{"formula": "Mo2Ge2C", "sg": "P63/mmc", "xc": "r2SCAN meta-GGA", "formation energy [eV atom⁻¹]": -0.01}
{"formula": "BaCaZnF6", "sg": "Imma, no. 74", "xc": "r2SCAN meta-GGA", "Ca quadrupolar coupling magnitude [MHz]": 1.86, "frequency of the uppermost Ca NQR line [MHz]": 0.395, "principal EFG component Vzz at the Zn site [×10²¹ V/m²]": 5.14, "asymmetry parameter of the electric field gradient at Zn": 0.10, "Zn quadrupolar coupling magnitude [MHz]": 15.2, "frequency of the uppermost Zn NQR line [MHz]": 4.54}
{"formula": "UO2Br2", "sg": "Pnma, no. 62", "xc": "r2SCAN meta-GGA", "avg. Bader vol. (U) [Å^3]": 16.4, "avg. Bader vol. (O) [Å^3]": 16.6, "avg. Bader vol. (Br) [Å^3]": 34.2}
{"formula": "brookite TiO2", "sg": "Pbca, no. 61", "xc": "Meep, on r2SCAN with the gap of HSE06", "flat-lens zone efficiency η under 532 nm illumination [%]": 57}
{"formula": "Zn2Sn2As3P", "sg": "C2, no. 5", "xc": "r2SCAN + spin-orbit coupling", "remark": "The undoped crystal's own electrons and holes change the coefficient by 10 μV/K or more up to 10¹⁸ per cm³ at 600 K and up to 10¹⁹ at 900 K, and the second set's often at heavier doping and lower temperature too. Those values hang on the gap, and on giving electrons and holes the same relaxation time. r2SCAN usually makes a gap too narrow. HSE06 gives these bands a gap of 0.95 eV", "thermoelectric power of the undoped crystal along its least conducting principal axis at 300 K [μV/K]": -761, "thermoelectric power of the undoped crystal along its least conducting principal axis at 600 K [μV/K]": -355, "thermoelectric power of the undoped crystal along its least conducting principal axis at 900 K [μV/K]": -232}
{"formula": "Pd6GaAl5", "sg": "Immm, no. 71", "xc": "r2SCAN meta-GGA", "nearest-neighbour Pd–Al distance [Å]": 2.62, "nearest-neighbour Pd–Ga distance [Å]": 2.65}
{"formula": "MgCd7Te8", "sg": "F-43m, no. 216", "case": "F substituting for Te (FTe), crystallographic site 16e, x/a = 0.12, y/b = 0.12, z/c = 0.12", "xc": "HSE06 hybrid DFT", "trap level Et − Ev (+1/-1) [eV]": 1.46, "trap depth Ec − Et (+1/-1) [eV]": 0.30}
{"formula": "Ba3Mn2HfO9", "sg": "P63/mmc", "xc": "r2SCAN+U", "rms vibrational amplitude of barium in the c direction at 298 K [Å]": 0.082, "square root of the mean-square displacement (MSD) of Ba along an axis normal to c at 298 K [Å]": 0.072, "rms vibrational amplitude of manganese in the c direction at 298 K [Å]": 0.052, "square root of the mean-square displacement (MSD) of Mn along an axis normal to c at 298 K [Å]": 0.054, "rms vibrational amplitude of hafnium in the c direction at 298 K [Å]": 0.052, "square root of the mean-square displacement (MSD) of Hf along an axis normal to c at 298 K [Å]": 0.054}